Formula, Space group, System, Functional, non-dissociative N2 adsorption energy with the RPBE functional [eV]
Fe3Co4Ge(110) surface, Im-3m, -, RPBE, -0.15
LiPr2Ni2, Cmmm, (010) surface, RPBE, -0.68
ZrMnNi4(111) surface, F-43m, -, RPBE, -0.41